Computed values

Task: estimate the PET-OMAD-S (machine-learned potential) result for Zn$_2$SbBr in P$\bar{4}$m2, #115.
Answer: volume of the unit cell 109.4 Å³ and number of atoms in the cell 4

Task: estimate the r²SCAN+U result for Ir$_4$Cu$_4$Ba$_7$LiO$_{24}$ in P1, #1.
Answer: volume of the unit cell 528.4 Å³, number of atoms in the cell 40 and volume per atom 13.21 Å³

Task: estimate the PET-OMAD-S (machine-learned potential) result for GeSi$_2$ in P3m1, #156.
Answer: volume of the unit cell 124.8 Å³ and number of atoms in the cell 6

Q: What does MACE-MPA-0 (machine-learned potential) give for calcium metagermanate (CaGeO$_3$) in I4/mcm, #140?
A: The volume of the unit cell is 215.4 Å³ and the number of formula units Z is 4.

Task: estimate the PET-OMat-S (machine-learned potential) result for Cu$_3$Mo in Pmmm, #47.
Answer: volume of the unit cell 51.76 Å³ and number of atoms in the cell 4

Task: estimate the HSE06+D3 result for Ga2SnTe in I-42d.
Answer: volume of the unit cell 459.0 Å³ and number of formula units Z 4

Q: What does GGA-PBE give for AlIn$_4$P$_4$Sb in Cm, #8?
A: The volume of the unit cell is 538.8 Å³ and the number of formula units Z is 2.

Q: What does AM05 give for rock-salt stannous sulfide in Fm$\bar{3}$m, #225?
A: The volume of the unit cell is 194.6 Å³ and the number of formula units Z is 4.